Computed values

compound & space group & theory & result \\
\hline
tetragonal InGa5 & P4/mmm & r²SCAN & ρλ figure of merit along the worst transport axis 7.90 ×10⁻¹⁶ Ω m² \\
triclinic BaAu6Al2Sn2 & P-1 & r²SCAN & ρλ figure of merit along the worst transport axis 26.9 ×10⁻¹⁶ Ω m² \\
monoclinic Ca3Pt2Si4 & C2/m & r²SCAN & ρλ figure of merit along the worst transport axis 36.5 ×10⁻¹⁶ Ω m² \\
tetragonal Ca5In & P4/mmm & r²SCAN & ρλ figure of merit along the worst transport axis 22.9 ×10⁻¹⁶ Ω m² \\
tetragonal Zr8Pd3Zn & P4/mmm & r²SCAN & ρλ figure of merit along the worst transport axis 26.9 ×10⁻¹⁶ Ω m² \\
orthorhombic CaAu2Ge & Pnma & r²SCAN & ρλ figure of merit along the worst transport axis 25.2 ×10⁻¹⁶ Ω m² \\
hexagonal Zr6AgAs2 & P-62m & r²SCAN & ρλ figure of merit along the worst transport axis 35.5 ×10⁻¹⁶ Ω m² \\
monoclinic Ba4SrAg2 & P21/m & r²SCAN & ρλ figure of merit along the worst transport axis 83.2 ×10⁻¹⁶ Ω m²; spin polarization of the current 4 % \\